At the GFN1-xTB (tight binding) level, AlGaP2 in P3m1 shows a unit cell volume of 87.72 Å³ and a number of formula units Z of 1.
At the r²SCAN level, Zr2Pt3Pd3 in Pmmm shows a unit cell volume of 129.2 Å³ and a number of formula units Z of 1.
According to r²SCAN, Cu5Al3 in P3m1, no. 156 has a unit cell volume of 103.6 Å³ and a number of formula units Z of 1.
According to rev-vdW-DF2, MgCo2Ga4Ge in P2 has a unit cell volume of 253.3 Å³ and a number of atoms in the cell of 16.
At the r2SCANh level, NaAlS2 in I-42d, no. 122 shows a unit-cell volume of 359.8 Å³, a number of atoms in the cell of 16 and a volume per atom of 22.49 Å³.
According to MS0, BaPtTe6 in P-1 has a conventional cell volume of 336.9 Å³ and a number of atoms in the cell of 8.
According to GGA-PBEsol, rock-salt ScN in Fm-3m has a unit cell volume of 89.05 Å³ and a number of atoms in the cell of 8.
According to SevenNet-0 (machine-learned potential), Sr2IrCoSi2 in P-4m2 (remark: doubtful: it relaxed to a cell whose proportions differ from the given one's by over 8%) has a unit cell volume of 135.1 Å³, a number of formula units Z of 1 and a volume per atom of 22.52 Å³.
According to GGA-PBEsol, InZnBi in Cm, no. 8 has a cell volume of 297.3 Å³ and a number of atoms in the cell of 12.
According to PET-OMat-S (machine-learned potential), Pt5Rh in P-62m, no. 189 has a volume of the unit cell of 92.68 Å³, a number of formula units Z of 1 and a volume per atom of 15.45 Å³.
According to GGA-PBEsol, cubic PbZrO3 in Pm-3m has a conventional cell volume of 71.29 Å³, a number of atoms in the cell of 5 and a volume per atom of 14.26 Å³.
According to MACE-MPA-0 (machine-learned potential), PdCoGeSi in Pm, no. 6 has a conventional cell volume (8 atoms) of 111.7 Å³ and a volume per atom of 13.97 Å³.
At the r2SCAN+rVV10 level, K2BaBr6 in P-1, no. 2 shows a volume of the unit cell (Z = 1) of 304.0 Å³.
According to GGA-PBEsol, Na2Fe2OS2 in I4/mmm, no. 139 has a cell volume V (Z = 2) of 212.1 Å³.
According to r²SCAN, Nb3WCo2 in P4/mmm, no. 123 has a unit cell volume of 92.84 Å³ and a number of atoms in the cell of 6.
At the HSE level, μ-Nb7Co6 shows a unit-cell volume (hexagonal axes) of 543.1 Å³ and a number of atoms in the cell of 39.
According to PBE+D3, LaVO4 in P21/c has a volume of the conventional unit cell of 333.4 Å³ and a number of formula units Z of 4.
According to HSE, WRu2In in Fm-3m, no. 225 has a volume of the unit cell of 244.7 Å³, a number of atoms in the cell of 16 and a volume per atom of 15.29 Å³.
According to MACE-MPA-0 (machine-learned potential), A-type gadolinium sesquioxide has a unit cell volume of 72.16 Å³ and a number of atoms in the cell of 5.
At the GGA-PBE level, In3GaBi4 in P-43m, no. 215 shows a unit cell volume of 308.0 Å³, a number of atoms in the cell of 8 and a volume per atom of 38.50 Å³.
According to rev-vdW-DF2, 2H-tungsten(IV) telluride has a unit-cell volume (6 atoms) of 154.1 Å³.
According to MACE-MPA-0 (machine-learned potential), Ni10AlIn5 in Immm has a unit cell volume of 447.5 Å³ and a number of formula units Z of 2.
At the rigid-ion Morse (force field) level, BaCa2Ti3O9 in Cmmm, no. 65 shows a cell volume V of 356.2 Å³ and a number of atoms in the cell of 30.
According to AM05, Ag2SbOF5 in Imm2, no. 44 has a volume of the unit cell of 354.7 Å³, a number of formula units Z of 2 and a volume per atom of 19.71 Å³.